Calculated properties

r2SCAN run on M-GdTaO₄ finished: percent change of axes for 1 percent of volume (a) = 0.31, percent change of axes for 1 percent of volume (b) = 0.47, percent change of axes for 1 percent of volume (c) = 0.25
r2SCAN+rVV10 run on trigonal mercury telluride HgTe (#154) finished: percent change of axes for 1 percent of volume (a) = 0.41, percent change of axes for 1 percent of volume (c) = 0.18
r2SCAN run on tetragonal MnCo₂Al₃ intermetallic (#123) finished: percent change of axes for 1 percent of volume (a) = 0.35, percent change of axes for 1 percent of volume (c) = 0.29
r2SCAN run on hexagonal cobalt silicide Co₃Si (#194) finished: percent change of axes for 1 percent of volume (a) = 0.31, percent change of axes for 1 percent of volume (c) = 0.39
r2SCAN run on trigonal titanium oxide Ti₃O (#163) finished: percent change of axes for 1 percent of volume (a) = 0.35, percent change of axes for 1 percent of volume (c) = 0.30
r2SCAN+rVV10 run on tetragonal magnesium beryllium telluride MgBeTe₂ (#122) finished: percent change of axes for 1 percent of volume (a) = 0.28, percent change of axes for 1 percent of volume (c) = 0.44
r2SCAN run on LaTaON2 (Fmmm) finished: percent change of axes for 1 percent of volume (a) = 0.38, percent change of axes for 1 percent of volume (b) = 0.38, percent change of axes for 1 percent of volume (c) = 0.24
r2SCAN run on trigonal strontium iridium oxide SrIr₂O₆ (#162) finished: percent change of axes for 1 percent of volume (a) = 0.13, percent change of axes for 1 percent of volume (c) = 0.74
r2SCAN run on tetragonal Lu₂Ge₂O₇ finished: percent change of axes for 1 percent of volume (a) = 0.34, percent change of axes for 1 percent of volume (c) = 0.33
r2SCAN run on tetragonal PrCr₂Si₂C (#123) finished: percent change of axes for 1 percent of volume (a) = 0.27, percent change of axes for 1 percent of volume (c) = 0.45
r2SCAN+rVV10 run on rhombohedral Sb₂TeSe₂ (#160) finished: percent change of axes for 1 percent of volume (a) = 0.16, percent change of axes for 1 percent of volume (c) = 0.67
r2SCAN+U run on SrFe3O(PO4)3 (P21/m) finished: percent change of axes for 1 percent of volume (a) = 0.62, percent change of axes for 1 percent of volume (b) = 0.15, percent change of axes for 1 percent of volume (c) = 0.19
r2SCAN run on paramelaconite (Cu₄O₃) finished: percent change of axes for 1 percent of volume (a) = 0.49, percent change of axes for 1 percent of volume (c) = 0.02
r2SCAN run on hexagonal V₅Si₃ finished: percent change of axes for 1 percent of volume (a) = 0.32, percent change of axes for 1 percent of volume (c) = 0.37
r2SCAN+rVV10 run on monoclinic lead vanadium oxide PbV₂O₆ (#12) finished: percent change of axes for 1 percent of volume (a) = 0.43, percent change of axes for 1 percent of volume (b) = 0.05, percent change of axes for 1 percent of volume (c) = 0.29
r2SCAN run on tetragonal LuCoGa₅ intermetallic (#123) finished: percent change of axes for 1 percent of volume (a) = 0.35, percent change of axes for 1 percent of volume (c) = 0.30